Ni5GeSb (space group P4/mmm)
functional: r²SCAN
formation energy relative to the convex hull: 63 meV atom⁻¹
cohesive energy of the solid: 4.39 eV atom⁻¹
total DOS at the Fermi energy: 0.48 per eV per atom
Sommerfeld parameter γ from the bare DOS at EF: 7.84 mJ/(mol K²)
volumetric mass density: 9.06 g/cm^3
ΔHf (incl. SOC): -0.147 eV atom⁻¹

AgCu₇ (space group #166)
functional: r²SCAN
formation energy relative to the convex hull: 73 meV atom⁻¹
cohesive energy of the solid: 3.69 eV atom⁻¹
total DOS at the Fermi energy: 0.28 per eV per atom
Sommerfeld parameter γ from the bare DOS at EF: 5.28 mJ/(mol K²)
volumetric mass density: 9.33 g/cm^3